r2SCAN+rVV10 gives the 121Sb Mössbauer spectrum of RbScAu2Sb2 (P-3m1) an isomer shift (IS) at the Sb site relative to InSb of 0.55 mm/s, an e²qQ for Sb of 6.62 mm/s, a principal EFG component Vzz at the Sb site of -15.1 ×10²¹ V/m² and a ηQ(Sb) of 0.00. DFT (r2SCAN) gives the Mössbauer hyperfine parameters of 121Sb in monoclinic K3Sr2SbO6 (No. 12) an isomer shift (IS) at the Sb site relative to InSb of 7.33 mm/s, an e²qQ for Sb of -0.48 mm/s, a principal EFG component Vzz at the Sb site of 1.10 ×10²¹ V/m² and a ηQ(Sb) of 0.53. DFT (r2SCAN) predicts that the 121Sb Mössbauer spectrum of Sc4ZnC2Sb (P-6m2) has an isomer shift (IS) at the Sb site relative to InSb of -0.68 mm/s, an e²qQ for Sb of 15.12 mm/s, a principal EFG component Vzz at the Sb site of -34.5 ×10²¹ V/m² and a ηQ(Sb) of 0.00. DFT (r2SCAN) predicts that the Mössbauer hyperfine parameters of 121Sb in triclinic Fe2Ti3Sb(PO4)6 (No. 1) has an isomer shift (IS) at the Sb site relative to InSb of -10.03 mm/s, an e²qQ for Sb of 2.42 mm/s, a principal EFG component Vzz at the Sb site of -5.53 ×10²¹ V/m² and a ηQ(Sb) of 0.33. DFT (r2SCAN) gives the Mössbauer hyperfine parameters of 121Sb in hexagonal KGe3SbO9 (No. 188) an isomer shift (IS) at the Sb site relative to InSb of 9.26 mm/s, an e²qQ for Sb of 1.22 mm/s, a principal EFG component Vzz at the Sb site of -2.77 ×10²¹ V/m² and a ηQ(Sb) of 0.00. r2SCAN+rVV10 gives the Mössbauer hyperfine parameters of 121Sb in monoclinic Sn2SbCl7 (No. 15) an isomer shift (IS) at the Sb site relative to InSb of -7.37 mm/s, an e²qQ for Sb of 8.31 mm/s, a principal EFG component Vzz at the Sb site of -18.9 ×10²¹ V/m² and a ηQ(Sb) of 0.50. DFT (r2SCAN) predicts that the Mössbauer hyperfine parameters of 121Sb in monoclinic KSb(CO3)2 (No. 15) has an isomer shift (IS) at the Sb site relative to InSb of -7.86 mm/s, an e²qQ for Sb of 12.95 mm/s, a principal EFG component Vzz at the Sb site of -29.5 ×10²¹ V/m² and a ηQ(Sb) of 0.48. r2SCAN+rVV10 predicts that the Mössbauer hyperfine parameters of 121Sb in tetragonal KAg2SbSe4 (No. 121) has an isomer shift (IS) at the Sb site relative to InSb of 0.94 mm/s, an e²qQ for Sb of -0.71 mm/s, a principal EFG component Vzz at the Sb site of 1.62 ×10²¹ V/m² and a ηQ(Sb) of 0.00. r2SCAN+rVV10 predicts that the Mössbauer hyperfine parameters of 121Sb in monoclinic SbAs (No. 12) has an isomer shift (IS) at the Sb site relative to InSb of -2.84 mm/s, an e²qQ for Sb of 7.61 mm/s, a principal EFG component Vzz at the Sb site of -17.4 ×10²¹ V/m² and a ηQ(Sb) of 0.19. DFT (r2SCAN) gives the Mössbauer hyperfine parameters of 121Sb in orthorhombic CaSbF5 (No. 57) an isomer shift (IS) at the Sb site relative to InSb of -7.16 mm/s, an e²qQ for Sb of 14.52 mm/s, a principal EFG component Vzz at the Sb site of -33.1 ×10²¹ V/m² and a ηQ(Sb) of 0.28. r2SCAN+rVV10 gives the 121Sb Mössbauer spectrum of Ca5SbP2 (I4/mcm) an isomer shift (IS) at the Sb site relative to InSb of 1.57 mm/s, an e²qQ for Sb of 1.64 mm/s, a principal EFG component Vzz at the Sb site of -3.74 ×10²¹ V/m² and a ηQ(Sb) of 0.00. DFT (r2SCAN) gives the 121Sb Mössbauer spectrum of PtAuSb (C2/m) an isomer shift (IS) at the Sb site relative to InSb of -1.38 mm/s, an e²qQ for Sb of 1.95 mm/s, a principal EFG component Vzz at the Sb site of -4.46 ×10²¹ V/m² and a ηQ(Sb) of 0.36. r2SCAN+rVV10 predicts that the Mössbauer hyperfine parameters of 121Sb in triclinic Tl3SbS4 (No. 2) has an isomer shift (IS) at the Sb site relative to InSb of 2.48 mm/s, an e²qQ for Sb of -1.58 mm/s, a principal EFG component Vzz at the Sb site of 3.60 ×10²¹ V/m² and a ηQ(Sb) of 0.20. DFT (r2SCAN) gives the Mössbauer hyperfine parameters of 121Sb in monoclinic Au5InSb2 (No. 11) an isomer shift (IS) at the Sb site relative to InSb of -2.29 mm/s, an e²qQ for Sb of -4.32 mm/s, a principal EFG component Vzz at the Sb site of 9.86 ×10²¹ V/m² and a ηQ(Sb) of 0.12.